Calculated properties

When Co2P in P-6 is calculated with DFT (r2SCAN), the unit cell volume (9 atoms) is 95.49 Å³ and the volume per atom is 10.61 Å³. We ran optB88-vdW on SnCl3 in R-3 and found that its unit cell volume (hexagonal axes) is 807.8 Å³ and its number of formula units Z is 6.